Q: What does r2SCAN+rVV10 give for Zr₂Mn₂Co₂SnPb (P4̄m2) (1/1 superlattice) (remark: not the ground state; doubtful: the cells may be in different spin or electronic states, so their differences needn't come from the stated change)?
A: The cell volume per atom is 16.7 Å3/atom.

Task: estimate the r2SCAN meta-GGA result for ScNiRh (Imma).
Answer: L* 84, CIELAB a* -1, CIE b* 2 and CIE 1976 a,b chroma 2

Q: What does HSE06 + spin-orbit coupling give for electrons in NaAlSe₂ (I4/mcm)?
A: The largest ratio of power factor to scattering time at 900 K with a thermopower of at least 100 μV/K in magnitude is 9.2 ×10¹⁰ W/(m K² s).

Q: What does r2SCAN+rVV10 shifted to the HSE06 gap give for C8H9BrO2 (Pnma)?
A: The n(0) is 1.77, the ε∞ is 3.13, the refractive index at 589 nm is 1.81, the long-wavelength refractive-index anisotropy is 0.104, the 589 nm birefringence is 0.119 and the Abbe number is 25.

Q: What does r2SCAN meta-GGA give for Sr₂BeSi₂O₇ (P4̄2₁m)?
A: The effective mass of conduction electrons within the a–b plane is 0.46 m_0 and the c-axis electron effective mass is 0.49 m_0.

Q: What does r2SCAN+rVV10 give for defect chalcopyrite ZnIn₂Se₄ (at 600 kelvin)?
A: The lattice thermal conductivity κL of an individual 100 nm crystallite along the a axis is 1.6 W m⁻¹ K⁻¹, the lattice thermal conductivity along the b axis within a single 100 nm grain is 1.6 W m⁻¹ K⁻¹ and the lattice thermal conductivity along the c axis within a single 100 nm grain is 1.6 W m⁻¹ K⁻¹.

Q: What does r2SCAN meta-GGA give for Sr₅Ni₂Sb (I4/mcm)?
A: The shear modulus μ is 15 GPa and the E is 38 GPa.

Q: What does DFT-LDA give for wurtzite CdS (P6₃mc) (+0.5% (112̄0) biaxial strain)?
A: The strain-induced change in total energy is 0.315 meV per atom and the average in-plane stress (σxx + σyy)/2 (tensile > 0) is 0.420 GPa.